{"formula": "alpha-quartz silicon dioxide", "case": "(Va(O)–S(O)) defect complex", "xc": "HSE06", "pair binding energy for Fermi energy at mid-gap (positive if bound) [eV]": 0.43, "pair binding energy for neutral defects (positive if bound) [eV]": 0.43}
{"formula": "4H-carborundum", "sg": "P6_3mc", "case": "missing silicon atom next to vanadium incorporated on the silicon sublattice", "xc": "HSE06", "remark": "V_Si–v_Si can rearrange into a lower defect; v_Si can rearrange into a lower defect", "pair binding energy for V(Si)× + Va(Si)′ → (V(Si)-Va(Si))′ (positive if bound) [eV]": 0.74, "pair binding energy for V(Si)′ + Va(Si)′ → (V(Si)-Va(Si))′′ (positive if bound) [eV]": 0.38, "pair binding energy for V(Si)′ + Va(Si)′′ → (V(Si)-Va(Si))′′′ (positive if bound) [eV]": 0.13}
{"formula": "ordered Hf0.5Zr0.5O2", "sg": "Pc", "case": "(Al(Zr)–Al(Hf)) defect complex, compositionally ordered alloy", "xc": "HSE06", "remark": "the host may rearrange around Al_Hf–Al_Zr(0)", "pair binding energy for neutral defects (positive if bound) [eV]": 1.13}
{"formula": "θ-aluminium oxide", "case": "(N(O)–Hf(Al)) defect complex", "xc": "HSE06", "remark": "the host may rearrange around Hf_Al–N_O(+3)", "pair binding energy for Hf(Al)• + N(O)•• → (Hf(Al)-N(O))••• (positive if bound) [eV]": -1.18}
{"formula": "monoclinic hafnium dioxide", "case": "(F(i)–S(O)) defect complex", "xc": "HSE06", "remark": "S_O–F_i can rearrange into a lower defect; F_i can rearrange into a lower defect", "pair binding energy for Fermi energy at mid-gap (positive if bound) [eV]": 0.54, "pair binding energy for Fermi energy at the conduction band edge (positive if bound) [eV]": 0.42}
{"formula": "MgO", "sg": "Fm-3m", "case": "Li on Mg's site next to Sc on Mg's site", "xc": "PBE0", "pair binding energy for Li(Mg)× + Sc(Mg)• → (Li(Mg)-Sc(Mg))• (positive if bound) [eV]": 0.17, "pair binding energy for Li(Mg)′ + Sc(Mg)• → (Li(Mg)-Sc(Mg))× (positive if bound) [eV]": 0.53}
{"formula": "Cu2O", "sg": "Pn-3m", "case": "Cl on O's site next to Mg on Cu's site", "xc": "HSE06", "remark": "Cl_O–Mg_Cu can rearrange into a lower defect", "pair binding energy for Cl(O)• + Mg(Cu)• → (Cl(O)-Mg(Cu))•• (positive if bound) [eV]": -0.19, "pair binding energy for Cl(O)× + Mg(Cu)• → (Cl(O)-Mg(Cu))• (positive if bound) [eV]": 0.50}
{"formula": "wurtzite gallium(III) nitride", "case": "(H(i)–As(N)) defect complex", "xc": "r2SCAN", "pair binding energy for As(N)× + H(i)• → (As(N)-H(i))• (positive if bound) [eV]": 0.11, "pair binding energy for As(N)× + H(i)′ → (As(N)-H(i))′ (positive if bound) [eV]": 0.40}
{"formula": "wurtzite zinc(II) oxide", "case": "(Va(O)–Li(Zn)) defect complex", "xc": "HSE06", "remark": "a level of Li_Zn(0) may be missing; Li_Zn probably holds its hole too weakly here", "pair binding energy for Fermi energy at the valence band edge (positive if bound) [eV]": 1.26, "pair binding energy for neutral defects (positive if bound) [eV]": 2.06}
{"formula": "diamond cubic Si", "sg": "Fd-3m", "case": "P on Si's site next to a vacancy of Si", "xc": "HSE06", "pair binding energy for Fermi energy at the valence band edge (positive if bound) [eV]": 0.49, "pair binding energy for Fermi energy at mid-gap (positive if bound) [eV]": 1.13, "pair binding energy for neutral defects (positive if bound) [eV]": 1.70}
{"formula": "c-indium sesquioxide", "case": "(F(i)–Ga(In)) defect complex", "xc": "HSE06", "remark": "Ga_In–F_i(+2) can rearrange into a lower defect; Ga_In–F_i can rearrange into a lower defect; F_i(+1) can rearrange into a lower defect; F_i can rearrange into a lower defect", "pair binding energy for Fermi level at the host's own trapped hole's level (positive if bound) [eV]": 0.38}
{"formula": "2H-tungsten disulphide", "case": "(O(S)–Cl(S)) defect complex", "xc": "HSE06", "pair binding energy for Cl(S)• + O(S)× → (Cl(S)-O(S))• (positive if bound) [eV]": 0.07, "pair binding energy for Cl(S)× + O(S)× → (Cl(S)-O(S))× (positive if bound) [eV]": 0.12}
{"formula": "hexagonal lanthanum(III) oxide", "sg": "P-3m1", "case": "(O(i)–H(i)) defect complex", "xc": "HSE06", "remark": "the host may rearrange around H_i–O_i(-3); H_i–O_i(-3) may not be converged", "pair binding energy for H(i)′ + O(i)′′ → (H(i)-O(i))′′′ (positive if bound) [eV]": 0.22}
{"formula": "alpha-germanium", "case": "(Sb(Ge)–Al(Ge)) defect complex", "xc": "HSE06", "pair binding energy for Fermi energy at the valence band edge (positive if bound) [eV]": 0.43, "pair binding energy for Fermi energy at mid-gap (positive if bound) [eV]": 0.43, "pair binding energy for Fermi energy at the conduction band edge (positive if bound) [eV]": 0.43, "pair binding energy for neutral defects (positive if bound) [eV]": 1.18}
{"formula": "zinc-blende GaP", "sg": "F-43m", "case": "Te on P's site next to Zn on Ga's site", "xc": "HSE06", "pair binding energy for Te(P)• + Zn(Ga)′ → (Te(P)-Zn(Ga))× (positive if bound) [eV]": 0.55}
{"formula": "zinc-blende Si0.5Ge0.5", "sg": "F-43m", "case": "(O(i)–O(i)) defect complex, compositionally ordered alloy", "xc": "HSE06", "pair binding energy for Fermi energy at the valence band edge (positive if bound) [eV]": 0.58, "pair binding energy for Fermi energy at mid-gap (positive if bound) [eV]": 0.58, "pair binding energy for Fermi energy at the conduction band edge (positive if bound) [eV]": 0.58, "pair binding energy for neutral defects (positive if bound) [eV]": 0.58}
{"formula": "monoclinic zirconium oxide", "sg": "P2_1/c", "case": "(Ta(Zr)–Al(Zr)) defect complex", "xc": "HSE06", "pair binding energy for Fermi energy at mid-gap (positive if bound) [eV]": 0.38, "pair binding energy for Fermi energy at the conduction band edge (positive if bound) [eV]": 0.15, "pair binding energy for neutral defects (positive if bound) [eV]": 4.04}
{"formula": "w-aluminium nitride", "case": "(Sc(Al)–B(Al)) defect complex", "xc": "HSE06", "pair binding energy for Fermi energy at the valence band edge (positive if bound) [eV]": 0.42, "pair binding energy for Fermi energy at mid-gap (positive if bound) [eV]": 0.13, "pair binding energy for Fermi energy at the conduction band edge (positive if bound) [eV]": 0.20, "pair binding energy for neutral defects (positive if bound) [eV]": 0.13}
{"formula": "rutile stannic oxide", "case": "(Ta(Sn)–N(O)) defect complex", "xc": "r2SCAN", "pair binding energy for N(O)× + Ta(Sn)• → (N(O)-Ta(Sn))• (positive if bound) [eV]": -0.15, "pair binding energy for N(O)′ + Ta(Sn)• → (N(O)-Ta(Sn))× (positive if bound) [eV]": 0.79}
{"formula": "indium gallium zinc oxide", "sg": "P2/m", "case": "(Sn(In)–Si(Ga)) defect complex, compositionally ordered alloy", "xc": "HSE06", "pair binding energy for Fermi energy at the valence band edge (positive if bound) [eV]": -0.38, "pair binding energy for Fermi energy at mid-gap (positive if bound) [eV]": -0.38, "pair binding energy for Fermi energy at the conduction band edge (positive if bound) [eV]": -0.38, "pair binding energy for neutral defects (positive if bound) [eV]": -0.38}
{"formula": "sinoite (disilicon dinitride oxide)", "case": "(Va(Si)–O(N)) defect complex", "xc": "HSE06", "remark": "O_N–v_Si can rearrange into a lower defect; a lower state of v_Si(+1) may be missing; v_Si can rearrange into a lower defect", "pair binding energy for Fermi energy at the valence band edge (positive if bound) [eV]": 0.51}
{"formula": "beta-trisilicon tetranitride", "case": "(Mg(Si)–Ge(Si)) defect complex", "xc": "r2SCAN", "remark": "Ge_Si–Mg_Si(-2) is lower with its parts further apart", "pair binding energy for Ge(Si)× + Mg(Si)′′ → (Ge(Si)-Mg(Si))′′ (positive if bound) [eV]": -0.10}
{"formula": "hafnium orthosilicate", "sg": "I4_1/amd", "case": "(La(Hf)–F(O)) defect complex", "xc": "HSE06", "pair binding energy for Fermi energy at the valence band edge (positive if bound) [eV]": 0.07, "pair binding energy for Fermi energy at mid-gap (positive if bound) [eV]": 0.66, "pair binding energy for neutral defects (positive if bound) [eV]": 6.35}
{"formula": "diamond (carbon)", "case": "(H(i)–N(C)) defect complex", "xc": "r2SCAN", "pair binding energy for N(C)• + H(i)× → (N(C)-H(i))• (positive if bound) [eV]": 1.28, "pair binding energy for N(C)× + H(i)× → (N(C)-H(i))× (positive if bound) [eV]": 3.66}